r2SCAN, harmonic run on L21 GdAg2In finished: ratio of the lowest phonon gap's upper edge to its lower (1 if there is no gap) by r2SCAN = 1, top of the phonon spectrum by r2SCAN = 145 cm⁻¹, lowest optical phonon at Γ (negative if imaginary) by r2SCAN = 88 cm⁻¹
r2SCAN, harmonic run on EuBN [Cmcm] finished: ratio of the lowest phonon gap's upper edge to its lower (1 if there is no gap) by r2SCAN = 1.45, top of the phonon spectrum by r2SCAN = 1157 cm⁻¹, lowest optical phonon at Γ (negative if imaginary) by r2SCAN = 75 cm⁻¹